Calculated properties

* Ag2MgGaS4 in I-4: r2SCAN convex hull distance ΔE_hull 89 meV atom⁻¹, E_coh per atom 3.44 eV/atom, density of states at the Fermi level 0.75 per eV per atom, unenhanced Sommerfeld coefficient γ 14.24 mJ/(mol K²), mass density 4.09 g/cm^3
* Mg16Al12Sn in Cm: r2SCAN convex hull distance ΔE_hull 32 meV atom⁻¹, E_coh per atom 2.55 eV/atom, density of states at the Fermi level 0.36 per eV per atom, unenhanced Sommerfeld coefficient γ 24.6 mJ/(mol K²), mass density 2.40 g/cm^3, formation enthalpy with spin-orbit coupling -0.010 eV/atom